Calculated properties

BiSr3N (P63/mmc) | DFT (r2SCAN) | total spin moment per formula unit: 0.00 μB
AuZr2C (P63/mmc) | DFT (r2SCAN) | magnetic moment: 0.00 μB/formula unit
InCdMg2 (P4/mmm) | DFT (r2SCAN) | magnetic moment: 0.00 μB/formula unit
LaSbTe (P4/nmm) | DFT (LDA) | total spin moment: 0.00 μB per formula unit
USc3Rb3S8 (R-3m) | r2SCAN+rVV10 | total spin moment: 0.00 μB/formula unit
spinel MgSc2Se4 (Fd-3m) | hybrid DFT (HSE06) | total spin moment: 0.00 μB/formula unit
Co8Mn9B2 (Cmmm) | DFT (PBE) | total spin moment: 33.90 μB/formula unit
NbRuO5 (P-1) | r2SCAN+rVV10 | magnetic moment: 0.00 μB per formula unit
MnNi3Al2 (P4/mmm) | DFT (PBEsol) (remark: other calculations of this phase find no net moment) | net moment: 4.08 μB/formula unit
HgIrGd2 (P4/mmm) | r2SCAN+rVV10 | total spin moment per formula unit: 14.46 μB
NiCo2S4 (Fd-3m) | DFT (r2SCAN) | net moment: 0.00 μB per formula unit
V5Nb8Al2Te24 (R-3m) | r2SCAN+rVV10 (remark: the magnetic order is undecided) | net moment: 0.00 μB per formula unit
Ca3NiPd8 (R-3m) | DFT (r2SCAN) | net magnetic moment: 0.00 μB per formula unit
TiMnO2Br2 (Pmm2) | DFT (r2SCAN) (remark: another spin order may be lower) | net moment: 5.00 μB per formula unit
FeTa3B7 (Cmcm) | DFT (r2SCAN) | net magnetic moment per formula unit: 0.00 μB
V6Ge2C (C2/m) | DFT (r2SCAN) | magnetic moment: 0.00 μB per formula unit